DFT results

PET-OMat-S (machine-learned potential) predicts that AlNb<sub>2</sub>N (P6<sub>3</sub>/mmc, hexagonal) has an enthalpy of formation of -0.7 eV/atom.